Calculated properties

Within r²SCAN, AgPtCl2F4 (C2/m) is found to have a unit cell volume of 261.1 Å³ and a number of atoms in the cell of 16.
NbMo3 (Immm) was studied in HSE03, where its unit cell volume equals 255.0 Å³ and its number of formula units Z equals 4.
lithium niobate-type zinc metagermanate was studied in LDA, where its unit cell volume (hexagonal axes, 30 atoms) equals 284.0 Å³.
Within AM05, Sn2LaNbO6 (C2/m) is found to have a unit cell volume (20 atoms) of 311.9 Å³ and a volume per atom of 15.60 Å³.
Na2SiO3 (Cmc21) was studied in PET-OMATPES (a learned potential that was trained on r2SCAN), at its own relaxed structure and not DFT's, where its unit cell volume equals 303.4 Å³ and its number of atoms in the cell equals 24.
Within PET-OMat-S (machine-learned potential), Si2GeSn (P-4m2) is found to have a unit cell volume of 99.46 Å³ and a number of atoms in the cell of 4.
FePdSb (P4/nmm) was studied in PET-OMat-S (machine-learned potential), where its unit cell volume equals 103.2 Å³ and its number of atoms in the cell equals 6.
SnSSe (P2_1/m) was studied in r2SCAN+rVV10, where its unit cell volume (6 atoms) equals 148.8 Å³.
Within GGA-PBEsol, Ta5Ga3 (I4/mcm) is found to have a unit cell volume of 522.5 Å³ and a number of formula units Z of 4.
Within GGA-PBE, TaMoIn6 (P4/mmm) is found to have a unit cell volume of 167.9 Å³ and a number of formula units Z of 1.
Sc2YN3 (I4/mmm) was studied in PET-OMAD-S (machine-learned potential), where its unit cell volume (12 atoms) equals 147.4 Å³.
Within PET-OMat-S (machine-learned potential), MgScGaSnN4 (Pm) is found to have a unit cell volume (8 atoms) of 110.1 Å³.